First-principles data

r2SCAN meta-GGA gives MgPd5Se (P4/mmm) an energy above hull of 0.0 meV/atom, a cohesive energy of 3.97 eV/atom, a states at Fermi level of 0.35 per eV per atom, an unenhanced Sommerfeld coefficient of 5.67 mJ/(mol K²) and a density of 9.44 g/cm³.